Simulation summary

According to PET-OMAD-S (machine-learned potential), GaBSb2 in P-4m2 has a cell volume (Z = 1) of 90.88 Å³.

According to r2SCAN meta-GGA, Os$_{4}$Re$_{4}$HfScHo$_{2}$ in P3m1, No. 156 has a cell volume of 208.7 Å³ and a number of atoms in the cell of 12.

According to SevenNet-0 (machine-learned potential), PtNb$_{2}$ in I4/mcm, No. 140 has a cell volume (12 atoms) of 211.9 Å³ and a volume per atom of 17.66 Å³.

According to PET-OMat-S (machine-learned potential), AgScSe2 in P4/mmm has a cell volume of 86.11 Å³ and a number of atoms in the cell of 4.